Calculated properties

r²SCAN gives IrNi2Sr2 (C2/c, No. 15) an avg. Im ε_inter for λ from 800 to 2500 nm of 27.
r²SCAN predicts that Zn2Cu9Ca (I4_1/amd, No. 141) has a plasma frequency of 4.68 eV, an RMS Fermi velocity of 6.37 ×10⁵ m/s, a product of resistivity and mean free path of 15.5 ×10⁻¹⁶ Ω m², a minimum plasma frequency of 4.32 eV, a Drude plasma energy (maximum over directions) of 5.33 eV and a resistivity scaling figure of merit ρλ for the best axis of 12.5 ×10⁻¹⁶ Ω m².
r2SCAN with HSE06 band edges predicts that Gd at the Ca position in ZrY2CaO6 (R3, No. 146) has a number of unpaired spins in the +1 charge state (4f electrons not counted) of 0.00, a number of unpaired spins in the 0 charge state (4f electrons not counted) of 1 and a number of unpaired spins in the -2 charge state (4f electrons not counted) of 1.
r2SCANh, of the electrons alone, at long wavelengths gives In4AsP3 (Amm2) a birefringence of 0.006 and a n of 3.102.
r2SCAN+rVV10 gives Zr2S5 (P2_1/m, No. 11) a density of 3.72 g/cm³, a signed distance to the hull of all other phases (positive above) of 2 meV/atom and an E_coh of 5.50 eV per atom. When Zr2S5 (phase not stated) is measured, the density is 4.1 g/cm³.
PET-MAD-S 1.6 (machine-learned potential) predicts that In6ZrSc (P4/mmm, No. 123) has an atomic volume of 22.4 Å³ per atom.
MS-B86bl gives Ca2La2Pd2CuAg (Cm) a DOS within ~0.2 eV of E_F of 0.671 states/eV per atom.
r2SCAN+rVV10 predicts that Y8SiAs3Te4 (R-3m, No. 166) has a plasma frequency of 3.81 eV, an RMS Fermi velocity of 6.71 ×10⁵ m/s, a product of resistivity and mean free path of 23.6 ×10⁻¹⁶ Ω m², a minimum plasma frequency of 3.09 eV, a Drude plasma energy (maximum over directions) of 4.12 eV and a resistivity scaling figure of merit ρλ for the best axis of 20.3 ×10⁻¹⁶ Ω m².
r²SCAN predicts that La7Ni16 (I-42m) has an incompressibility of 106 GPa.
r²SCAN predicts that ordered Ga0.25Al0.75N (R3m, No. 160) has an a of 3.113 Å, a c-axis length of 30.51 Å, a density of 4.023 g/cm³ and a nearest-neighbor distance averaged over all atoms of 1.894 Å.
r²SCAN gives Sn2In6Sr (P-3m1, No. 164) an incompressibility of 39 GPa.
r2SCAN+D4 predicts that InAu3Sb2 (I4/mmm, No. 139) ([100]–[001] shear strain: +5.4%) has a calculated band gap of 0.00 eV.
r²SCAN predicts that Ca2NiIr3 (R-3m) has an occupation n_3d per Ni atom of 8.9, an occupied Ni 3d band center relative to the Fermi level of -1.69 eV, an occupation n_5d per Ir atom of 8.2 and an occupied Ir 5d band center relative to the Fermi level of -2.78 eV.
r2SCAN+rVV10 predicts that AlAuS2 (Pccm, No. 49) has a hull distance of 65 meV/atom, an E_coh of 4.21 eV per atom, a density of 5.42 g/cm³ and a formation energy with SOC of -0.773 eV per atom.
PBEsol+DMFT predicts that Zn2Ni9Fe (P4/mmm, No. 123) (under biaxial strain of -3% in the (001) plane) has a largest persistent d-electron local moment in the paramagnet of 2.215 μ_B and a largest instantaneous d-shell magnetic moment of 2.552 μ_B.
HSE06 predicts that ordered CsAuZnTe1.5Se0.5 (Cm, No. 8) has a calculated band gap of 2.40 eV.